Calculated properties

crystal, space group, functional, result
HfRh2Ga, I4/mmm, LAK, volume of the unit cell (Z = 2) 127.2 Å³
MgLa2Zn3Al4, P-4m2, LDA, cell volume V (10 atoms) 197.3 Å³
ZnGeN2, P3m1, PBE, cell volume V 47.94 Å³; number of formula units Z 1
Hg3Cd, P63/mmc, r2SCAN, unit cell volume 202.9 Å³; number of formula units Z 2
PbCd5S4Se2, P3m1, PBEsol, volume of the conventional unit cell 324.1 Å³; number of atoms in the cell 12
TiO2 (titania), P63/mmc, PBEsol, unit-cell volume 290.4 Å³; number of formula units Z 4; volume per atom 24.20 Å³
Cs3RbPt2Cl12, P-4m2, MACE-MPA-0 (machine-learned potential), unit cell volume 598.8 Å³; number of atoms in the cell 18
Pt8CuAg3, P-4m2, MACE-MPA-0 (machine-learned potential), unit cell volume 205.4 Å³; number of formula units Z 1